* TiOsP in P-62m: PBEsol + spin-orbit coupling resistivity at 300 K 190 μΩ cm
* R3̄c chromia(0001) on top of R3̄ barium hexafluorostannate (112̄0): r²SCAN+rVV10 work of separation 0.30 J/m², shortest distance across 2.20 Å, interface dipole 0.33 eV
* Ag1 Cr1 Se3 Sn1 in No. 63: DFT-r2SCAN distance to the next valence band of its spin 0.12 eV
* Ca1 Ni2 Si4 Y1 in No. 38: DFT-r2SCAN nearest neighbours (Ni–Si) 2.24 Å, nearest neighbours (Ca–Si) 3.02 Å, nearest neighbours (Y–Ni) 3.03 Å
* As4 Ga2 Sr3 in No. 15: r²SCAN+rVV10 shifted to the HSE06 gap computed onset above band gap 0.54 eV, onset of direct absorption at 10 per μm 2.36 eV, direct absorption at 589 nm 2.9 per μm, efficiency of an ideal solar cell 0.5 μm thick by direct absorption 21.7 %
* As1 Ce1 Cl1 O4 in No. 12: r²SCAN shifted to the HSE06 gap computed onset above band gap 0.15 eV, onset of direct absorption at 10 per μm 2.74 eV, direct absorption at 589 nm 0.00 per μm, efficiency of an ideal solar cell 0.5 μm thick by direct absorption 11.3 %
* CsSBr2 in C2: r²SCAN+rVV10 energy above hull 67 meV/atom, cohesive energy 2.71 eV/atom, density 3.22 g/cm³
* Ca1 Ge1 Pt1 Si2 in No. 107: DFT-PBEsol lowest optical phonon at the zone centre (negative if imaginary) 99.01 cm⁻¹, resistivity from phonons at 300 K (in the basal plane) 23.84 μΩ cm, resistivity from phonons at 300 K (along c) 32.16 μΩ cm, electron-phonon coupling constant λ 0.473, electrons' mean free path at 300 K 7.592 nm
* Ga5 Ir2 in No. 15, -1% uniaxial strain along [010]: DFT-HSE06 volume 16 Å³/atom
* Ca2Ge in Pnma: DFT-r2SCAN elastic constant (C11) 56.1 GPa, elastic constant (C12) 21.9 GPa, elastic constant (C13) 20.0 GPa, elastic constant (C22) 74.8 GPa, elastic constant (C23) 31.3 GPa, elastic constant (C33) 72.4 GPa
* WMoRu6 in P-6m2: DFT-HSE06 computed band gap 0.0 eV
* ScNiPtSn in F-43m: DFT-r2SCAN states at Fermi level with spin-orbit coupling 0.53 per eV per atom
* Bi6 La1 Lu2 Y3 in No. 12: DFT-PBEsol volume 31 Å³/atom
* Ca1 La1 Se1 Te1 in No. 160: r²SCAN+rVV10 colour CIELAB (L*) 44, colour CIELAB (a*) 5, colour CIELAB (b*) -10, colour CIELAB (C*) 11
* Sc2Ge3 in Immm: DFT-r2SCAN (remark: metallic, and in good metals electrons carry most of the heat) bulk over shear modulus 1.80, longitudinal sound speed 5.32 km/s, transverse sound speed 3.00 km/s, mean sound speed 3.34 km/s, Debye temperature 374 K, minimum lattice thermal conductivity 0.89 W/(m K)
* Sr2RuTlO6 in Fm-3m: PBEsol+DMFT (remark: not the ground state) largest lasting moment of a d shell in the paramagnet 2.405 μB, largest instantaneous moment of a d shell 2.716 μB
* Fe3 Pt12 Zn1 in No. 123: DFT-r2SCAN magnetic moment 0.0 μB/atom
* As1 Ge1 In1 S1 in No. 156: PBEsol on HSE06 bands + spin-orbit coupling electron mobility at 300 K (mean over directions) 1680 cm²/(V s), electron mobility at 300 K (in the basal plane) 1758 cm²/(V s), electron mobility at 300 K (along c) 1525 cm²/(V s), hole mobility at 300 K (mean over directions) 172.2 cm²/(V s), hole mobility at 300 K (in the basal plane) 68.28 cm²/(V s), hole mobility at 300 K (along c) 380.0 cm²/(V s)
* Si₀.₉₀₆₂₅Sn₀.₀₉₃₇₅/silicon interface (substrate: Si₀.₅Ge₀.₅(001)): HSE06 + spin-orbit coupling electron barrier from the first layer into the second -0.194 eV, hole barrier from the first layer into the second 0.147 eV, computed first layer's gap 0.839 eV, computed second layer's gap 0.793 eV
* Au1 Cu1 Pd1 Sc1 in No. 216: DFT-r2SCAN electrons per atom (filled shells, Au 5d) 9.6, band centre from the Fermi level (filled shells, Au 5d) -5.32 eV
* Hf1 O8 Zr3 in No. 2, hole transport: HSE06 + spin-orbit coupling Seebeck coefficient at 600 K (doping 1e+18 per cm³) 743 μV/K, Seebeck coefficient at 600 K (doping 1e+19 per cm³) 545 μV/K, Seebeck coefficient at 600 K (doping 1e+20 per cm³) 346 μV/K, Seebeck coefficient at 600 K (doping 1e+21 per cm³) 148 μV/K
* monolayer molybdenum sulfide selenide stacked on monolayer copper tungsten sulfide: r²SCAN+rVV10 binding energy 14.4 meV/Å², spacing 3.26 Å, interface dipole 0.0267 eV
* Br3 K4 N2 in No. 15: DFT-HSE06 sizes of the largest moments within atomic spheres (N) 0.15 μB
* In2GaAlTe4 in C2: HSE06 + spin-orbit coupling undoped Seebeck coefficient with scattering by density of states (600 K) -201 μV/K, undoped Seebeck coefficient with scattering by density of states (900 K) -138 μV/K
* tin(IV) selenite in No. 205: DFT-r2SCAN nearest neighbours (Se–O) 1.71 Å, nearest neighbours (Sn–O) 2.05 Å
* strontium tellurate(100) in No. 60, 8.4 Å film: DFT-PBEsol surface energy 0.9 J/m2
* Ca2 Li1 Si3 in No. 58: DFT-r2SCAN bulk modulus 52 GPa
* strontium hexagallate in No. 186: DFT-HSE06 magnetic moment 0.0 μB/atom
* SrCoF4 in I4/mcm: r²SCAN+U formation energy -3.2 eV/atom
* As4 Cd2 Ge1 Si1 in No. 82: Boltzmann equation in r²SCAN+rVV10 share of the lattice thermal conductivity that is tunnelling between modes at 300 K by the Boltzmann equation in r2SCAN 1.11 %, ratio of the best direction's lattice thermal conductivity to the worst's at 300 K by the Boltzmann equation in r2SCAN 1.11, lattice thermal conductivity in its worst direction at 300 K by the Boltzmann equation in r2SCAN 6.40 W/(m K), mean width of the phonons, as a share of their frequency, at 300 K by the Boltzmann equation in r2SCAN 1.17 %, mean lattice thermal conductivity in r2SCAN with dispersion forces at 300 K 6.9 W/(m K)
* Al1 La1 Pd1 Zn2 in No. 44: DFT-r2SCAN states at the Fermi level 0.69 per eV per atom
* EuIr2Ge2 in I4/mmm: MACE-MPA-0 (machine-learned potential) (remark: without LO-TO splitting) highest zone-center phonon 237 cm-1